Simulation summary

Q: What does r2SCAN+U give for FeBi2O6 (P42/mnm, #136)?
A: The mean Bader atomic volume of bismuth is 13.9 Å³, the mean Bader atomic volume of iron is 8.0 Å³ and the mean Bader atomic volume of oxygen is 13.7 Å³.

Q: What does r2SCAN+U+rVV10 give for W4PCl11 (P1, #1)?
A: The mean Bader atomic volume of tungsten is 14.5 Å³, the mean Bader atomic volume of phosphorus is 16.8 Å³ and the mean Bader atomic volume of chlorine is 28.6 Å³.

Q: What does r2SCAN+rVV10 give for Ga3CuK2Se6 (C2/c, #15)?
A: The mean Bader atomic volume of potassium is 21.9 Å³, the mean Bader atomic volume of copper is 15.2 Å³, the mean Bader atomic volume of gallium is 14.3 Å³ and the mean Bader atomic volume of selenium is 34.6 Å³.

Task: estimate the r2SCAN+rVV10 result for vacancy-ordered double perovskite Cs2TeI6.
Answer: mean Bader atomic volume of cesium 40.8 Å³, mean Bader atomic volume of tellurium 22.7 Å³ and mean Bader atomic volume of iodine 49.1 Å³

Q: What does DFT-r2SCAN give for Ti6FeNi5 (P2/m)?
A: The mean Bader atomic volume of titanium is 10.2 Å³, the mean Bader atomic volume of iron is 16.6 Å³ and the mean Bader atomic volume of nickel is 16.5 Å³.

Task: estimate the DFT-r2SCAN result for RbTl(SH)2 (I4/m).
Answer: mean Bader atomic volume of rubidium 26.6 Å³, mean Bader atomic volume of thallium 32.2 Å³, mean Bader atomic volume of hydrogen 6.5 Å³ and mean Bader atomic volume of sulfur 31.0 Å³

Task: estimate the DFT-r2SCAN result for HgNbZrC (P-3m1, #164).
Answer: mean Bader atomic volume of zirconium 13.9 Å³, mean Bader atomic volume of niobium 14.0 Å³, mean Bader atomic volume of mercury 26.7 Å³ and mean Bader atomic volume of carbon 13.1 Å³

Q: What does r2SCAN+rVV10 give for InPTe4 (P-42c, #112)?
A: The mean Bader atomic volume of indium is 21.3 Å³, the mean Bader atomic volume of phosphorus is 20.8 Å³ and the mean Bader atomic volume of tellurium is 44.1 Å³.

Q: What does DFT-r2SCAN give for InNiLa4 (C2/c, #15)?
A: The mean Bader atomic volume of lanthanum is 30.5 Å³, the mean Bader atomic volume of nickel is 22.8 Å³ and the mean Bader atomic volume of indium is 40.6 Å³.

Task: estimate the DFT-r2SCAN result for WVTi (P4/nmm, #129).
Answer: mean Bader atomic volume of titanium 12.4 Å³, mean Bader atomic volume of vanadium 11.5 Å³ and mean Bader atomic volume of tungsten 22.2 Å³

Q: What does DFT-r2SCAN give for GaIrCoNb (I-4m2, #119)?
A: The mean Bader atomic volume of niobium is 12.3 Å³, the mean Bader atomic volume of cobalt is 12.2 Å³, the mean Bader atomic volume of iridium is 19.4 Å³ and the mean Bader atomic volume of gallium is 12.1 Å³.

Task: estimate the DFT-r2SCAN result for Cu4P (I-42m, #121).
Answer: mean Bader atomic volume of copper 12.3 Å³ and mean Bader atomic volume of phosphorus 14.9 Å³

Task: estimate the DFT-r2SCAN result for NaAgC2O6 (R-3, #148).
Answer: mean Bader atomic volume of sodium 8.1 Å³, mean Bader atomic volume of silver 13.7 Å³, mean Bader atomic volume of carbon 3.1 Å³ and mean Bader atomic volume of oxygen 14.1 Å³

Task: estimate the DFT-r2SCAN result for Cd2Ta2O7 (Fd-3m).
Answer: mean Bader atomic volume of cadmium 15.2 Å³, mean Bader atomic volume of tantalum 8.8 Å³ and mean Bader atomic volume of oxygen 13.2 Å³

Task: estimate the r2SCAN+rVV10 result for Sr2Mg2Sb3 (C2/m).
Answer: mean Bader atomic volume of strontium 21.0 Å³, mean Bader atomic volume of magnesium 7.8 Å³ and mean Bader atomic volume of antimony 53.4 Å³

Task: estimate the DFT-r2SCAN result for AgAsSe2 (P4mm).
Answer: mean Bader atomic volume of silver 20.1 Å³, mean Bader atomic volume of arsenic 19.8 Å³ and mean Bader atomic volume of selenium 25.3 Å³